DFT results

CdHgZn3S5 (space group R3m)
functional: r²SCAN-L
CBM effective mass: 0.15 m_0

TiTaMoRu (space group F-43m)
functional: r2SCAN
absorption cross section per unit volume of a small sphere in water from 400 to 700 nm: 8.9 μm²/μm³
absorption cross section per unit volume of a small sphere in water from 700 to 1350 nm: 4.5 μm²/μm³

PbSe (111) on top of Mg4Nb2O9 (0001)
functional: r²SCAN+rVV10 with HSE06 band edges
hole barrier from PbSe into Mg4Nb2O9: 3.64 eV
electron barrier from Mg4Nb2O9 into PbSe: -1.30 eV

hexagonal La2O3 (space group P-3m1), N(O)–N(O) pair
functional: HSE06
remark: a level of N_O–N_O may be missing
metastable E(6+/5+) - E_VBM: 1.48 eV
metastable E_CBM - E(6+/5+): 3.83 eV
metastable E(2+/1+) - E_VBM: 3.09 eV
metastable E_CBM - E(2+/1+): 2.21 eV
metastable E(1+/0) - E_VBM: 3.21 eV
metastable E_CBM - E(1+/0): 2.10 eV

ZnTiF6 (space group Fm-3m)
functional: PBEsol+U
lowest zone-center optical phonon frequency (negative if imaginary): -72.98 cm^-1

Sn6GeSi3 (space group R3m), -1.5% biaxial strain in the (0001) plane
functional: PBEsol
mean atomic volume: 28.1 A^3/atom

Li5MgAu6 (space group P2/m)
functional: r2SCAN
⟨V_Bader⟩(Li): 3.2 Å^3
⟨V_Bader⟩(Mg): 5.5 Å^3
⟨V_Bader⟩(Au): 27.0 Å^3

NiZnC4N4 (space group P42/mcm), at 9 GPa
functional: ωB97X
calculated bandgap energy: 9.88 eV